Task: estimate the DFT-PBEsol result for BaAl₄ (I4/mmm, no. 139).
Answer: volume of the unit cell 230.5 Å³, number of formula units Z 2 and volume per atom 23.05 Å³

Task: estimate the DFT-r2SCAN result for TiV3Cr8 (P-4m2).
Answer: cell volume 149.6 Å³ and number of atoms in the cell 12

Q: What does HISS give for Ge₆SiC (R3m, no. 160)?
A: The cell volume V (hexagonal axes) is 463.1 Å³, the number of formula units Z is 3 and the volume per atom is 19.30 Å³.

Q: What does SOGGA11 give for Zn2SnSeS3 (Cm)?
A: The unit cell volume is 367.0 Å³, the number of formula units Z is 2 and the volume per atom is 26.21 Å³.

Q: What does DFT-PBEsol give for HgZnSe₂ (P3m1, no. 156)?
A: The cell volume is 102.2 Å³, the number of atoms in the cell is 4 and the volume per atom is 25.56 Å³.

Q: What does DFT-r2SCAN give for ZrCo6Ge6 (P6/mmm)?
A: The unit cell volume (13 atoms) is 167.7 Å³.

Q: What does PET-OMAD-S (machine-learned potential) give for Ga₆N₂Sb₃As (P1, no. 1)?
A: The volume of the conventional unit cell is 246.5 Å³, the number of atoms in the cell is 12 and the volume per atom is 20.54 Å³.

Task: estimate the r2SCAN+D3(BJ)+SOC result for Rb₂CdThSe₄ (P2/m, no. 10).
Answer: cell volume V (Z = 1) 247.2 Å³

Task: estimate the GFN1-xTB (tight binding) result for Si₂GeN₄ (P2₁/m, no. 11).
Answer: unit cell volume 165.7 Å³ and number of atoms in the cell 14

Q: What does r2SCAN+rVV10 give for Y₂TaPdS₆ (P2₁/c, no. 14)?
A: The unit cell volume is 789.2 Å³ and the number of atoms in the cell is 40.

Task: estimate the DFT-PBEsol result for Sn₃C₂Ge (Imm2, no. 44).
Answer: unit cell volume 233.0 Å³ and number of formula units Z 2

Q: What does DFT-PBEsol give for V₃Ir₅ (Amm2, no. 38)?
A: The volume of the unit cell (Z = 2) is 216.6 Å³.